Computed values

Mg2Pd5Au [Pbam]
functional: r²SCAN
CIELAB lightness L*: 79
a* value: 2
CIE 1976 b* coordinate: -2
colour coordinate C* (CIELAB): 3

MgFe2 [P63/mmc]
functional: r²SCAN
CIELAB lightness L*: 80
a* value: 1
CIE 1976 b* coordinate: 1
colour coordinate C* (CIELAB): 1

Al9Pt2Ba [I4_1/amd]
functional: r²SCAN
CIELAB lightness L*: 83
a* value: 1
CIE 1976 b* coordinate: -1
colour coordinate C* (CIELAB): 1

Zn3Pt4Ta [P4/mmm]
functional: r²SCAN
CIELAB lightness L*: 81
a* value: 0.00
CIE 1976 b* coordinate: 4
colour coordinate C* (CIELAB): 4

La2Cu3InGe4 [P-4m2]
functional: r²SCAN
CIELAB lightness L*: 78
a* value: 0.00
CIE 1976 b* coordinate: 0.00
colour coordinate C* (CIELAB): 0.00

ZnRhHf4 [P4/mmm]
functional: r²SCAN
CIELAB lightness L*: 78
a* value: -2
CIE 1976 b* coordinate: -1
colour coordinate C* (CIELAB): 2

Sn3Pt4Sr2Ge [P-4m2]
functional: r²SCAN
CIELAB lightness L*: 83
a* value: -2
CIE 1976 b* coordinate: 14
colour coordinate C* (CIELAB): 14

Al4AuLaSi2 [R-3m]
functional: r²SCAN
CIELAB lightness L*: 76
a* value: -2
CIE 1976 b* coordinate: 2
colour coordinate C* (CIELAB): 3

Ga4InPd3Ca2 [P-4m2]
functional: r²SCAN
CIELAB lightness L*: 85
a* value: 4
CIE 1976 b* coordinate: 10
colour coordinate C* (CIELAB): 11

SnIn3O6 [R-3]
functional: r²SCAN
CIELAB lightness L*: 13
a* value: 16
CIE 1976 b* coordinate: -21
colour coordinate C* (CIELAB): 27

Pd8Se2S [C2/m]
functional: r²SCAN
CIELAB lightness L*: 78
a* value: 1
CIE 1976 b* coordinate: 2
colour coordinate C* (CIELAB): 2

Hf4CuZn [P4/mmm]
functional: r²SCAN
CIELAB lightness L*: 77
a* value: -1
CIE 1976 b* coordinate: -1
colour coordinate C* (CIELAB): 1

IrRuCoV [Pmmm]
functional: r²SCAN
CIELAB lightness L*: 87
a* value: -1
CIE 1976 b* coordinate: 0.00
colour coordinate C* (CIELAB): 1

Mg5InSn4 [P4/mmm]
functional: r²SCAN
CIELAB lightness L*: 86
a* value: 18
CIE 1976 b* coordinate: -2
colour coordinate C* (CIELAB): 18

WNb2Ta5 [Pbam]
functional: r²SCAN
CIELAB lightness L*: 81
a* value: 1
CIE 1976 b* coordinate: 5
colour coordinate C* (CIELAB): 5

Cr3Ta4 [P6/mmm]
functional: r²SCAN
CIELAB lightness L*: 83
a* value: 0.00
CIE 1976 b* coordinate: 0.00
colour coordinate C* (CIELAB): 0.00